Calculated properties

crystal & space group & method & result \\
\hline
CaMgAu2 & P4/mmm & HISS & unit-cell volume (Z = 1) 84.25 Å³ \\
B2 TiNi & Pm-3m & SevenNet-l3i5 (machine-learned potential) & unit cell volume 27.08 Å³; number of formula units Z 1; volume per atom 13.54 Å³ \\
HfPtGe$_2$ & Pmn2$_1$ & MACE-MPA-0 (machine-learned potential) & cell volume V (8 atoms) 145.9 Å³; volume per atom 18.24 Å³ \\
KAs$_4$O$_6$Br & P6/mmm & PET-OMat-S (machine-learned potential) & cell volume (Z = 1) 231.8 Å³ \\
Mn$_4$FeGe$_3$ & P-31m & r²SCAN & volume of the conventional unit cell (Z = 2) 222.1 Å³ \\
In$_2$CS & R3m & SevenNet-0 (machine-learned potential) & volume of the conventional unit cell (hexagonal axes) 251.0 Å³; number of formula units Z 3 \\
CsSrCl3 & P4/mbm & GGA-PBEsol & cell volume 342.7 Å³; number of atoms in the cell 10 \\
rock-salt HfC & Fm-3m & r²SCAN & cell volume 100.5 Å³; number of formula units Z 4; volume per atom 12.56 Å³ \\
Ni$_2$AgSi & Fm-3m & GGA-PBEsol & unit cell volume (16 atoms) 194.5 Å³ \\
CdAlSbTe & Pmn2$_1$ & r2SCAN+rVV10 & unit cell volume (Z = 2) 252.4 Å³; volume per atom 31.55 Å³ \\
RbKMg2F6 & Fm-3m & MACE-MPA-0+D3(BJ) (machine-learned potential) & unit cell volume 530.2 Å³; number of atoms in the cell 40 \\
YFBr2 & Immm & SCAN+rVV10 & conventional cell volume 225.0 Å³; number of formula units Z 2 \\